{"formula": "Sr3RuO6", "sg": "R-3, #148", "case": "neutral V_O center (site 2 of 2), 40 atoms per supercell", "xc": "r2SCAN+rVV10", "DOS within ~0.4 eV of EF [states/eV per atom]": 0.331, "spin polarization P close to the Fermi level [%]": 98.01, "total spin magnetic moment of the cell [μ_B]": 10, "largest on-site spin moment [μ_B]": 1.532}
{"formula": "Mn2Fe2Co3Ni9", "sg": "Pmm2, #25", "case": "Au_Ni center (site 7 of 9), x_Au = 11.1%", "xc": "r2SCAN+rVV10", "DOS within ~0.4 eV of EF [states/eV per atom]": 0.554, "spin polarization P close to the Fermi level [%]": -44.22, "total spin magnetic moment of the cell [μ_B]": 24.43, "largest on-site spin moment [μ_B]": 3.704}
{"formula": "LuCu2Ni2In", "sg": "P-4m2, #115", "xc": "mBEEF", "DOS within ~0.4 eV of EF [states/eV per atom]": 0.599}
{"formula": "YSiGe", "sg": "P6/mmm, #191", "case": "m/n superlattice, m = 4, n = 4", "xc": "DFT (PBEsol)", "DOS within ~0.4 eV of EF [states/eV per atom]": 0.501}
{"formula": "ZrPd2", "sg": "I4/mmm, #139", "xc": "DFT (PBEsol)", "DOS within ~0.4 eV of EF [states/eV per atom]": 0.560}
{"formula": "Mn6B2Si", "sg": "Immm, #71", "case": "neutral V_Si center (10-fold site), 36 atoms per supercell", "xc": "DFT (PBEsol)", "remark": "doubtful", "DOS within ~0.4 eV of EF [states/eV per atom]": 1.004, "spin polarization P close to the Fermi level [%]": 5.95, "total spin magnetic moment of the cell [μ_B]": 3.416, "largest on-site spin moment [μ_B]": 1.755}
{"formula": "Zr5In3", "sg": "P63/mcm, #193", "case": "neutral O_i center, 32 atoms per supercell", "xc": "HSE06 hybrid DFT", "DOS within ~0.4 eV of EF [states/eV per atom]": 0.722}
{"formula": "PdAgO3", "sg": "Cmmm, #65", "xc": "DFT-LDA", "DOS within ~0.4 eV of EF [states/eV per atom]": 0.415}